Within r2SCAN+rVV10, hexagonal Tl₅Sn₃Br₁₂ (space group P-62m, no. 189) is found to have a zz component of the Sn electric-field-gradient tensor in its principal axis system of 3.41 ×10²¹ V/m² and a tin electric field gradient (EFG) asymmetry parameter of 0.86.
monoclinic CaAg₂Ga₄ (space group C2/m, no. 12) was studied in DFT-r2SCAN, where its zz component of the Ca electric-field-gradient tensor in its principal axis system equals -1.13 ×10²¹ V/m², its calcium electric field gradient (EFG) asymmetry parameter equals 0.89, its abs(CQ) for Ca equals 1.12 MHz, its highest nuclear quadrupole resonance frequency of calcium equals 0.219 MHz, its zz component of the Ag electric-field-gradient tensor in its principal axis system equals 3.23 ×10²¹ V/m² and its silver electric field gradient (EFG) asymmetry parameter equals 0.31.
trigonal KPbInBr₆ (space group P-31c, no. 163) was studied in r2SCAN+rVV10, where its zz component of the K electric-field-gradient tensor in its principal axis system equals 0.045 ×10²¹ V/m², its potassium electric field gradient (EFG) asymmetry parameter equals 0.00, its abs(CQ) for K equals 0.066 MHz, its highest nuclear quadrupole resonance frequency of potassium equals 0.033 MHz, its zz component of the Pb electric-field-gradient tensor in its principal axis system equals 5.30 ×10²¹ V/m² and its lead electric field gradient (EFG) asymmetry parameter equals 0.00.
tetragonal zirconium monotelluride (space group P4/nmm, no. 129) was studied in r2SCAN+rVV10, where its zz component of the Zr electric-field-gradient tensor in its principal axis system equals 3.22 ×10²¹ V/m², its zirconium electric field gradient (EFG) asymmetry parameter equals 0.00, its abs(CQ) for Zr equals 13.7 MHz, its highest nuclear quadrupole resonance frequency of zirconium equals 4.11 MHz, its zz component of the Te electric-field-gradient tensor in its principal axis system equals 9.79 ×10²¹ V/m² and its tellurium electric field gradient (EFG) asymmetry parameter equals 0.00.
Within DFT-r2SCAN, tetragonal Mg₃NbRh₄ (space group I4/mmm, no. 139) is found to have a zz component of the Nb electric-field-gradient tensor in its principal axis system of 0.18 ×10²¹ V/m², a niobium electric field gradient (EFG) asymmetry parameter of 0.00, an abs(CQ) for Nb of 1.41 MHz, a highest nuclear quadrupole resonance frequency of niobium of 0.235 MHz, a zz component of the Rh electric-field-gradient tensor in its principal axis system of 3.73 ×10²¹ V/m² and a rhodium electric field gradient (EFG) asymmetry parameter of 0.80.
C10H8CuN2O6V2 (space group P-1) was studied in r2SCAN+rVV10, where its zz component of the Cu electric-field-gradient tensor in its principal axis system equals 13.8 ×10²¹ V/m², its copper electric field gradient (EFG) asymmetry parameter equals 0.79, its abs(CQ) for Cu equals 73.3 MHz and its highest nuclear quadrupole resonance frequency of copper equals 40.2 MHz.
tetragonal Ti₄PdSi (space group P4/mcc, no. 124) was studied in DFT-r2SCAN, where its zz component of the Ti electric-field-gradient tensor in its principal axis system equals 0.80 ×10²¹ V/m², its titanium electric field gradient (EFG) asymmetry parameter equals 0.31, its abs(CQ) for Ti equals 4.76 MHz, its highest nuclear quadrupole resonance frequency of titanium equals 1.01 MHz, its zz component of the Pd electric-field-gradient tensor in its principal axis system equals -8.69 ×10²¹ V/m² and its palladium electric field gradient (EFG) asymmetry parameter equals 0.00.
monoclinic TlCeBr₄ (space group C2/c, no. 15) was studied in r2SCAN+U, where its zz component of the Tl electric-field-gradient tensor in its principal axis system equals -5.04 ×10²¹ V/m² and its thallium electric field gradient (EFG) asymmetry parameter equals 0.00.
rhombohedral PbCd(SeO₃)₂ (space group R-3, no. 148) was studied in DFT-r2SCAN, where its zz component of the O electric-field-gradient tensor in its principal axis system equals 12.8 ×10²¹ V/m², its oxygen electric field gradient (EFG) asymmetry parameter equals 0.42, its abs(CQ) for O equals 7.93 MHz and its highest nuclear quadrupole resonance frequency of oxygen equals 2.30 MHz.
Within DFT-r2SCAN, monoclinic TaNbNiP (space group P2₁/m, no. 11) is found to have a zz component of the Ta electric-field-gradient tensor in its principal axis system of -3.48 ×10²¹ V/m², a tantalum electric field gradient (EFG) asymmetry parameter of 0.56, an abs(CQ) for Ta of 267 MHz, a highest nuclear quadrupole resonance frequency of tantalum of 55.2 MHz, a zz component of the Nb electric-field-gradient tensor in its principal axis system of -4.26 ×10²¹ V/m² and a niobium electric field gradient (EFG) asymmetry parameter of 0.50.
orthorhombic CsLiTiS₃ (space group Cmcm, no. 63) was studied in DFT-r2SCAN, where its zz component of the Cs electric-field-gradient tensor in its principal axis system equals 9.02 ×10²¹ V/m², its cesium electric field gradient (EFG) asymmetry parameter equals 0.18, its abs(CQ) for Cs equals 0.748 MHz, its highest nuclear quadrupole resonance frequency of cesium equals 0.160 MHz, its zz component of the Li electric-field-gradient tensor in its principal axis system equals 0.048 ×10²¹ V/m² and its lithium electric field gradient (EFG) asymmetry parameter equals 0.30.
orthorhombic Cs₂Mg₃S₄ (space group Ibam, no. 72) was studied in r2SCAN+rVV10, where its zz component of the Cs electric-field-gradient tensor in its principal axis system equals 3.41 ×10²¹ V/m², its cesium electric field gradient (EFG) asymmetry parameter equals 0.06, its abs(CQ) for Cs equals 0.283 MHz, its highest nuclear quadrupole resonance frequency of cesium equals 0.061 MHz, its zz component of the S electric-field-gradient tensor in its principal axis system equals -1.18 ×10²¹ V/m² and its sulfur electric field gradient (EFG) asymmetry parameter equals 0.90.
Within DFT-r2SCAN, AcPdScSe3 (space group P21/m) is found to have a zz component of the Sc electric-field-gradient tensor in its principal axis system of -1.67 ×10²¹ V/m², a scandium electric field gradient (EFG) asymmetry parameter of 0.66, an abs(CQ) for Sc of 8.89 MHz, a highest nuclear quadrupole resonance frequency of scandium of 1.82 MHz, a zz component of the Ac electric-field-gradient tensor in its principal axis system of 12.9 ×10²¹ V/m² and an actinium electric field gradient (EFG) asymmetry parameter of 0.20.
monoclinic NaBrO₄·H₂O (space group C2/c, no. 15) was studied in DFT-r2SCAN, where its zz component of the Br electric-field-gradient tensor in its principal axis system equals -1.27 ×10²¹ V/m², its bromine electric field gradient (EFG) asymmetry parameter equals 0.29, its abs(CQ) for Br equals 9.47 MHz and its highest nuclear quadrupole resonance frequency of bromine equals 4.80 MHz.
NbVNi (space group Imma) was studied in DFT-r2SCAN, where its zz component of the Nb electric-field-gradient tensor in its principal axis system equals 0.62 ×10²¹ V/m², its niobium electric field gradient (EFG) asymmetry parameter equals 0.13, its abs(CQ) for Nb equals 4.82 MHz, its highest nuclear quadrupole resonance frequency of niobium equals 0.802 MHz, its zz component of the V electric-field-gradient tensor in its principal axis system equals 1.88 ×10²¹ V/m² and its vanadium electric field gradient (EFG) asymmetry parameter equals 0.68.
Within r2SCAN+rVV10, tetragonal Ba₅In₄Bi₅ (space group P4nc, no. 104) is found to have a zz component of the In electric-field-gradient tensor in its principal axis system of 12.1 ×10²¹ V/m², an indium electric field gradient (EFG) asymmetry parameter of 0.20, an abs(CQ) for In of 225 MHz and a highest nuclear quadrupole resonance frequency of indium of 37.4 MHz.